PBEsol gives the strontium iron aluminum selenide SrFeAlSe4 [P4/nbm] (at 2 GPa) a volume change of -5.416 %.
r2SCAN predicts that CrFe2Pd2 [I4/mmm] (at 4.5 GPa) (remark: doubtful) has a volume change of -2.932 %.
r2SCAN gives ordered Ga0.5Al0.5N [P4/mmm] (at 6 GPa) a volume change of -2.140 %.
r²SCAN+D3(BJ) gives Pt3ZrTeSe7 [P3m1] (at 2 GPa) a volume change of -5.338 %.
r2SCAN predicts that Mg2SnSiN4 [I-42m] (at 2 GPa) has a volume change of -1.183 %.
PBEsol gives the manganese sulfide MnS [P42/mnm] (at 7.5 GPa) a volume change of -14.45 %.
r2SCAN predicts that Ga5N2As3 [R3m] (at 6 GPa) has a volume change of -5.610 %.
r2SCAN predicts that MnCo2Pd [P4mm] (at 9 GPa) has a volume change of -4.968 %.
r2SCAN gives AuIn3As2Te2 [P-4m2] (at 8 GPa) a volume change of -10.84 %.
HSE06 gives the zinc sulfide ZnS [P3m1] (at 6 GPa) a volume change of -6.669 %.
r2SCAN gives GaAlB2N4 [R3m] (at 9 GPa) a volume change of -3.252 %.
r2SCAN gives Ba2CaCu2Tl2O8 [I4/mmm] (at 16 GPa) a volume change of -11.66 %.